Calculated properties

GGA-PBE gives hexagonal In6GeS [P-6m2, hexagonal] a unit-cell volume of 255.1 Å³ and a number of atoms in the cell of 8.
PET-OMAD-S (machine-learned potential) gives RbGeBr2I [P4/mmm] a unit-cell volume of 172.6 Å³, a number of formula units Z of 1 and a volume per atom of 34.52 Å³.
PET-OMat-S (machine-learned potential) predicts that orthorhombic ScTi2V [Pmm2, orthorhombic] has a unit-cell volume (4 atoms) of 71.29 Å³ and a volume per atom of 17.82 Å³.
GGA-PBEsol predicts that NbMo [Cmmm] has a unit-cell volume (4 atoms) of 65.12 Å³.
HSEsol gives NaAgSnSe2 [Pmn21] a unit-cell volume of 233.6 Å³ and a number of formula units Z of 2.
r²SCAN predicts that tetragonal bismuth oxyselenide [I4/mmm, tetragonal] has a unit-cell volume of 186.1 Å³ and a number of atoms in the cell of 10.
rigid-ion Morse (force field) predicts that monoclinic GeSiO4 [C2, monoclinic] (remark: doubtful) has a unit-cell volume of 459.3 Å³ and a number of formula units Z of 4.
SOGGA predicts that hexagonal LaRu2Zn3 [P6/mmm, hexagonal] has a unit-cell volume of 98.97 Å³, a number of formula units Z of 1 and a volume per atom of 16.50 Å³.
r2SCAN+SOC gives hexagonal Ni3In2Ag [P6/mmm, hexagonal] a unit-cell volume (6 atoms) of 100.1 Å³ and a volume per atom of 16.68 Å³.
r²SCAN gives L12 Fe3Ga a unit-cell volume of 48.20 Å³, a number of atoms in the cell of 4 and a volume per atom of 12.05 Å³.
r2SCAN+rVV10 predicts that CsSrMnS4 [P21/m] has a unit-cell volume (14 atoms) of 382.6 Å³.
LAK gives NiV2 [Fm-3m] a unit-cell volume of 178.1 Å³ and a number of atoms in the cell of 12.
r2SCAN+rVV10 gives rhombohedral GeSbTe2I [R-3m, rhombohedral] a unit-cell volume (hexagonal axes, 30 atoms) of 972.6 Å³.
AM05 predicts that rhombohedral CrTiCN [R3m, rhombohedral] (remark: doubtful) has a unit-cell volume (hexagonal axes, 12 atoms) of 106.5 Å³.
r²SCAN predicts that tetragonal LaMgAuGe2 [I-4m2, tetragonal] has a unit-cell volume of 211.7 Å³ and a number of atoms in the cell of 10.
GGA-PBEsol gives zinc-blende Si0.5Ge0.5 [F-43m, cubic] a unit-cell volume of 169.8 Å³ and a number of atoms in the cell of 8.
PET-OMAD-S (machine-learned potential) gives orthorhombic TaNbN2 [Imm2, orthorhombic] a unit-cell volume of 85.22 Å³, a number of formula units Z of 2 and a volume per atom of 10.65 Å³.
MACE-MPA-0 (machine-learned potential) predicts that Ga2S2Se [Cc] has a unit-cell volume (Z = 4) of 484.5 Å³.
GGA-PBEsol predicts that cubic MnIrCoGe [F-43m, cubic] has a unit-cell volume (16 atoms) of 203.4 Å³.
PW91 predicts that CO2 [P3221] has a unit-cell volume (Z = 3) of 66.30 Å³ and a volume per atom of 7.367 Å³.
GGA-PBEsol gives monoclinic MgZn3Si4O12 [C2, monoclinic] a unit-cell volume (40 atoms) of 441.6 Å³.
r²SCAN gives orthorhombic Sc2Pt3Si5 [Cmc2_1, orthorhombic] a unit-cell volume (Z = 4) of 630.8 Å³ and a volume per atom of 15.77 Å³.
GGA-PBEsol gives orthorhombic Ag3SeF2 [Immm, orthorhombic] a unit-cell volume of 196.0 Å³, a number of formula units Z of 2 and a volume per atom of 16.34 Å³.
BLYP gives rhombohedral NaScBi2O6 [R3, rhombohedral] a unit-cell volume (hexagonal axes, 30 atoms) of 452.2 Å³.